With GGA-PBE, we obtain for the rubidium palladium telluride Rb$_2$PdTe$_2$ [Immm, No. 71] a net magnetic moment of 0.00 μB per atom. With CHGNet 0.3.0+D3(BJ) (machine-learned potential), we obtain for BaAlGeH [P3m1] (-2% biaxial strain in the (0001) plane) an energy relative to the unstrained cell of 4.432 meV/atom and a mean in-plane stress, positive in tension of -1.678 GPa. With GGA-PBEsol, we obtain for delafossite CuInO$_2$ (under 9 GPa pressure) a lowest optical phonon at the zone centre (negative if imaginary) of 122.8 cm⁻¹, a mean lattice thermal conductivity at 300 K of 21.00 W/(m K), a lattice thermal conductivity across the c axis at 300 K of 21.95 W/(m K), a lattice thermal conductivity along the c axis at 300 K of 19.10 W/(m K) and a mean lattice thermal conductivity at 300 K with a single isotope of each element of 21.20 W/(m K). With r²SCAN, we obtain for intermetallic ScCu$_4$Au [F$\bar{4}$3m, No. 216] a density of 10.00 g/cm³, an energy above competing phases of -26 meV/atom, a cohesive energy of 4.17 eV/atom and a states at Fermi level of 0.54 per eV per atom.